Calculated properties

compound, symmetry, functional, conduction-band effective mass [mₑ]
orthorhombic PbHg₂ZnS₄, Pmm2, TASK, 0.28
tetragonal BaMoSe₄, I4₁/a, r2SCAN, 1.03
tetragonal BeCN₂, I-42d, r2SCAN, 0.94
C8H20Cl4MoO2, P21/c, r²SCAN+rVV10, 23.00
rhombohedral Na₃Ga₃GeO₈, R-3m, r2SCAN, 0.35
trigonal NaRhSe₂, P-3m1, HLE17, 0.36
trigonal In₅GaP₅As, P3m1, r2SCAN, 0.08
Mg2TeS, I-42d, r²SCAN+rVV10, 0.26
KAg2AsCl6, R-3, r2SCAN, 1.17
AgIn2F7, R-3m, r2SCAN, 0.43
AgBOF2, P21/c, r2SCAN, 0.59
orthorhombic Cd₂AlAsN₄, Pmn2₁, PBEsol, 0.17